According to GGA-PBEsol, VNi [P4/mmm] has a conventional cell volume of 22.85 Å³, a number of atoms in the cell of 2 and a volume per atom of 11.42 Å³. According to r²SCAN, Mn6WO12 [R-3] has a conventional cell volume (hexagonal axes) of 586.5 Å³ and a number of formula units Z of 3. According to r²SCAN, Cs2MoO2F4 [Cm] has a conventional cell volume of 341.3 Å³ and a number of atoms in the cell of 18. At the PET-OMat-S (machine-learned potential) level, CdO [Fm-3m] shows a conventional cell volume (Z = 4) of 109.5 Å³ and a volume per atom of 13.69 Å³. According to HSE, NaCdPS4 [I-4] has a conventional cell volume of 377.8 Å³ and a number of formula units Z of 2. According to r²SCAN, MgPt4Pd4 [I4/mmm] has a conventional cell volume of 271.4 Å³ and a number of atoms in the cell of 18. According to PET-MAD-S 1.6 (machine-learned potential), chalcopyrite BeSnP2 has a conventional cell volume of 319.1 Å³ and a number of atoms in the cell of 16. According to r²SCAN, Li2CrN2 [P21/c] has a conventional cell volume (20 atoms) of 205.0 Å³. At the WC level, TiRuFeAl [F-43m] shows a conventional cell volume (Z = 4) of 208.2 Å³ and a volume per atom of 13.01 Å³. According to r²SCAN, CuPdSe2 [P-1] has a conventional cell volume of 167.0 Å³ and a number of atoms in the cell of 8. According to r²SCAN, AlPO4 [P21] has a conventional cell volume of 184.0 Å³, a number of formula units Z of 2 and a volume per atom of 15.33 Å³. At the PET-OMat-S (machine-learned potential) level, Y2Fe3Si [P63/mmc] shows a conventional cell volume of 190.0 Å³ and a number of formula units Z of 2.